Simulation summary

FePt2 [I4/mmm] was studied in r²SCAN, where its Fe-site μ_spin magnitude (incl. SOC) equals 3.33 μB, its Pt-site μ_spin magnitude (incl. SOC) equals 0.32 μB and its total spin magnetization with SOC equals 3.85 μB per formula unit.

MnAu₅ [Cmmm, No. 65] was studied in r²SCAN, where its Mn-site μ_spin magnitude (incl. SOC) equals 4.35 μB.

Within r2SCAN+U, CuAuF6 [P21/c] is found to have a Cu-site μ_spin magnitude (incl. SOC) of 0.75 μB and an Au-site μ_spin magnitude (incl. SOC) of 0.40 μB.

Within r2SCAN+rVV10, K2Cu2PuTe4 [C2/m] is found to have a Pu-site μ_spin magnitude (incl. SOC) of 4.48 μB.